{"compound": "TiTaMoAl", "space_group": "F-43m", "method": "SOGGA", "remark": "without LO-TO splitting", "ω_max(Γ) [1/cm]": 335}
{"compound": "InAsO₃", "space_group": "R3m", "system": "absolute temperature 300 K", "method": "DFT-r2SCAN", "κ_L [W/mK]": 6.9, "κ_L (isotopically pure) [W/mK]": 6.9, "lattice thermal conductivity at a grain size of 100 nm [W/mK]": 4.0, "thermal diffusivity due to phonons [mm²/s]": 3.3, "isochoric heat capacity Cv [MJ/(m³ K)]": 2.07, "anharmonic phonon linewidth as a percentage of phonon frequency (weighted by heat capacity)": 3.4}
{"compound": "Al₃Pt₄Y₂Ge", "space_group": "P4̄m2", "system": "neutral Geᵢ, 30 atoms per supercell, pure elements as reference", "method": "r²SCAN+SOC", "remark": "doubtful: it includes the strain energy of another functional's geometry", "formation energy [eV]": 2.61}
{"compound": "Cr (100)/ML ZrS₂", "method": "r²SCAN+rVV10 with HSE06 band edges", "remark": "the sheet didn't stay whole; this method failed a lab check: a barrier's change between two contacts, against spectra", "φ_Bn [eV]": 0.762, "φ_Bp [eV]": 1.224}
{"compound": "HgRe2O8", "space_group": "P-3m1", "method": "rev-vdW-DF2", "enthalpy of formation [eV per atom]": -1.43}
{"compound": "(0 1 0)-oriented La₆GeSe₅ surface", "space_group": "C2/m", "system": "12.8 Å thick film", "method": "DFT-PBEsol", "surface formation energy [J/m²]": 0.90}
{"compound": "Zn₂IrMn", "space_group": "I4/mmm", "method": "DFT-r2SCAN", "400–700 nm absorption cross section per volume of a sphere in water in the small-particle limit [μm²/μm³]": 13, "700–1350 nm absorption cross section per volume of a sphere in water in the small-particle limit [μm²/μm³]": 7.9}
{"compound": "TiSi2C3", "space_group": "P3m1", "method": "PET-OMAD-S+D3(BJ) (machine-learned potential)", "min. optical phonon freq. at Γ (imag. as negative) [1/cm]": 119.1, "mean κ_lat (T = 300 K) [W/mK]": 123.3, "κ_L (⊥ c, 300 K) [W/mK]": 154.7, "c-axis component of the lattice thermal conductivity tensor at room temperature [W/mK]": 60.45, "Tr(κ_L)/3 at room temperature with zero isotopic mass variance [W/mK]": 139.2}
{"compound": "SnSb2I2", "space_group": "P-3m1", "system": "interstitial H", "method": "r²SCAN+rVV10, against HSE06's band edges", "defect formation energy of interstitial hydrogen in the +1 charge state for E_F at the top of the valence band [eV]": 1.58}
{"compound": "Yb2O2Se", "space_group": "P-3m1", "system": "(10-10) surface, ending in half a plane of Se over YbO", "method": "DFT-r2SCAN", "surface formation energy [J/m²]": 1.13}
{"compound": "(0 1 0)-oriented C₅H₅CoN₅O₃ surface", "space_group": "P1̄", "system": "N termination above H, from the bulk band edges", "method": "DFT-HSE06", "surface ionization potential [eV]": 6.94}
{"compound": "Ti5CN4", "space_group": "R-3m", "method": "DFT-r2SCAN", "mean on-site force constant Φ_ii of Ti [N/m]": 213, "mean on-site force constant Φ_ii of C [N/m]": 282, "mean on-site force constant Φ_ii of N [N/m]": 231}
{"compound": "TiBiTeO₆", "space_group": "P3̄1c", "method": "DFT-r2SCAN", "ratio of bulk to shear moduli (K/G)": 2.29, "longitudinal elastic wave velocity (v_l) [km/s]": 5.77, "S-wave velocity V_S [km/s]": 3.03, "average speed of sound [km/s]": 3.39, "T_D [K]": 425, "lower limit of lattice thermal conductivity [W/mK]": 1.2}
{"compound": "HgV2O6", "space_group": "Pbcn", "method": "r²SCAN+U with the gap of HSE06, with independent particles", "extinction coefficient k of the film at 248 nm": 1.82, "film refractive index at 248 nm": 2.62}
{"compound": "Bi₈Au₃Ni", "space_group": "R3̄", "method": "r²SCAN+rVV10", "bandwidth of hyperbolic dispersion [eV]": 0.00, "mean imaginary part of the interband dielectric function from 800 to 2500 nm": 56}
{"compound": "Ca₂Sr₂P₂O", "space_group": "I4/mmm", "method": "DFT-r2SCAN", "square root of the c-axis mean-square displacement (MSD) of O at 298 K [Å]": 0.114, "√⟨u_⊥c²⟩ of O at 298 K [Å]": 0.073}
{"compound": "RhRuLaB₂", "space_group": "F222", "system": "99Ru Mössbauer effect", "method": "DFT-r2SCAN", "Ru IS vs. Ru metal [mm/s]": 0.05, "nuclear quadrupole coupling constant of ruthenium [mm/s]": 0.92, "Ru-site V_zz [×10²¹ V/m²]": 11.9, "η_Q(Ru)": 0.08}
{"compound": "cubic BaCl2", "space_group": "Fm-3m", "system": "(111) surface, ending in Cl over Ba, from the bulk band edges", "method": "DFT-HSE06", "surface ionization potential [eV]": 8.13}
{"compound": "Mo₂Sr₃N₆", "space_group": "Imm2", "system": "valence-band holes", "method": "r²SCAN with spin–orbit coupling", "remark": "The undoped crystal's own electrons and holes change the coefficient by 10 μV/K or more up to 10¹⁸ per cm³ at 900 K, and the second set's often at heavier doping and lower temperature too. Those values hang on the gap, and on giving electrons and holes the same relaxation time. r2SCAN usually makes a gap too narrow. HSE06 gives these bands a gap of 2.00 eV", "thermoelectric power (TEP) at 900 K with doping of 1e+18 per cubic centimetre [μV K⁻¹]": 754, "thermoelectric power (TEP) at 900 K with doping of 1e+19 per cubic centimetre [μV K⁻¹]": 571, "thermoelectric power (TEP) at 900 K with doping of 1e+20 per cubic centimetre [μV K⁻¹]": 373, "thermoelectric power (TEP) at 900 K with doping of 1e+21 per cubic centimetre [μV K⁻¹]": 181}
{"compound": "arsenopyrite-type RuSbTe", "space_group": "P21/c", "method": "DFT-r2SCAN", "bulk modulus [GPa]": 118}
{"compound": "WTe2", "space_group": "R3m", "system": "at 300 K", "method": "r²SCAN+rVV10", "frequency ω at which the normalized cumulative κ_L of 100 nm grains reaches 50% [1/cm]": 60, "frequency ω at which the normalized cumulative κ_L of 100 nm grains reaches 90% [1/cm]": 96}
{"compound": "GaAuLa₂Te₅", "space_group": "Cmc2₁", "method": "r²SCAN+rVV10", "volume per atom [Å³/atom]": 30.9}
{"compound": "SnTiMn₂O₆", "space_group": "R3", "method": "r²SCAN+U shifted to the HSE06 gap", "ordinary refractive index at 589 nm": 2.24, "real part of the refractive index for E ∥ c at 589 nm": 2.18}
{"compound": "EuPo (europium polonide)", "space_group": "Fm3̄m", "method": "r²SCAN+U", "average spin moment per Eu atom including induced moments [μ_B]": 6.98}